{"compound": "fluorite CaF2", "system": "-1% (111) biaxial strain", "method": "PBEsol", "lowest optical phonon at the zone centre (negative if imaginary) [cm⁻¹]": 248.5, "mean lattice thermal conductivity at 300 K [W/(m K)]": 10.20, "lattice thermal conductivity across the c axis at 300 K [W/(m K)]": 10.42, "lattice thermal conductivity along the c axis at 300 K [W/(m K)]": 9.745, "mean lattice thermal conductivity at 300 K with a single isotope of each element [W/(m K)]": 10.25, "lab value": "unstrained CaF2 (Fm-3m): thermal conductivity = 9.71 W/(m K) (298 K), thermal conductivity = 10 W/(m K) (300 K); unstrained CaF2 (fluorite, Fm-3m): thermal conductivity = 9.5 W/(m K) (298 K, natural)"}
{"compound": "Al2PtLi", "space_group": "Fm-3m, cubic", "method": "LDA", "lowest optical phonon at the zone centre (negative if imaginary) [cm⁻¹]": 200.7}
{"compound": "ZrHfCAs", "space_group": "P3m1, trigonal", "method": "r2SCAN", "lowest optical phonon at the zone centre (negative if imaginary) [cm⁻¹]": 143.4, "resistivity from phonons at 300 K (in the basal plane) [μΩ cm]": 91.13, "resistivity from phonons at 300 K (along c) [μΩ cm]": 192.0, "electron-phonon coupling constant λ": 1.228, "electrons' mean free path at 300 K [nm]": 1.794}
{"compound": "AlRu2Mo", "space_group": "Fm-3m, cubic", "method": "LDA", "lowest optical phonon at the zone centre (negative if imaginary) [cm⁻¹]": 152.5}